Simulation summary

Q: What does PBE give for YNi4Al8 (I4/mmm)?
A: The volume of the conventional unit cell is 375.7 Å³, the number of formula units Z is 2 and the volume per atom is 14.45 Å³.

Q: What does SCAN give for SrCaYAgSe4 (P2/m)?
A: The volume of the unit cell (Z = 1) is 209.7 Å³.